PtCuS2 (Pnnm, #58) by r2SCAN+rVV10 => unit-cell volume 278.4 Å³, number of atoms in the cell 16
SnSi5 (Pm, #6) by GFN1-xTB (tight binding) => cell volume (Z = 2) 280.1 Å³
Ga2Ni4FeMn (P4/mmm, #123) by PBEsol => cell volume V 91.57 Å³, number of atoms in the cell 8
ZnCd4Se2Te3 (Imm2, #44) by LDA => volume of the conventional unit cell 590.1 Å³, number of formula units Z 2, volume per atom 29.50 Å³
Au3NbTe2Se2 (Cmm2) by r2SCAN+rVV10 => unit cell volume (16 atoms) 454.2 Å³
Al3Pt2Y3 (Pnma, #62) by r2SCAN => unit cell volume 681.6 Å³, number of formula units Z 4
chalcopyrite ZnSiAs2 (I-42d, #122) by r2SCAN+D3 => unit cell volume (16 atoms) 337.9 Å³
Na4Ag2MnCl8 (P4/nmm) by r2SCAN+rVV10 => unit cell volume 670.5 Å³, number of formula units Z 2, volume per atom 22.35 Å³
ordered Sr0.5Ca0.5Er3Ir7Si7 (P4mm, #99) by r2SCAN => cell volume V 614.2 Å³, number of atoms in the cell 36
Sn2Sb2Te5 (P-3m1, #164) by vdW-DF-cx => cell volume 284.8 Å³, number of formula units Z 1
wurtzite ZnO (P6_3mc, #186) by PET-OMat-S+D3(BJ) (machine-learned potential) => unit-cell volume (4 atoms) 48.53 Å³, volume per atom 12.13 Å³
Li2Si2O5 (Ccc2) by r2SCAN => conventional cell volume 406.1 Å³, number of atoms in the cell 36
UAu4 (I4/m) by r2SCAN => volume of the conventional unit cell (10 atoms) 202.0 Å³, volume per atom 20.20 Å³
alpha-PbF2 (Pnma, #62) by r2SCAN => unit-cell volume (Z = 4) 191.6 Å³
MgHg3Se4 (P-43m) by PBEsol => volume of the unit cell 226.3 Å³, number of formula units Z 1
MoSrN3 (P1, #1) by r2SCAN => unit cell volume 142.9 Å³, number of formula units Z 2, volume per atom 14.29 Å³
Be2SiC2 (P4_2/nmc, #137) by r2SCAN => cell volume V (10 atoms) 82.00 Å³, volume per atom 8.200 Å³
Fe47LiGe16 (I4/mmm, #139) by r2SCAN => cell volume 1576 Å³, number of formula units Z 2
MnHf2Te4 (C2/m, #12) by r2SCAN => unit cell volume 374.4 Å³, number of atoms in the cell 14
SnSi (Imm2, #44) by GFN1-xTB (tight binding) => cell volume V 431.9 Å³, number of formula units Z 8
MnOF (Pnma, #62) by r2SCAN+U => unit cell volume 154.0 Å³, number of atoms in the cell 12
Sc8As3PS3 (R-3m, #166) by r2SCAN => unit-cell volume (hexagonal axes) 898.6 Å³, number of atoms in the cell 45
VGa2CuN4 (P-3m1, #164) by r2SCAN => volume of the conventional unit cell (8 atoms) 89.04 Å³
spinel Cu2GeO4 (I41/amd) by PBEsol => volume of the unit cell 304.9 Å³, number of atoms in the cell 28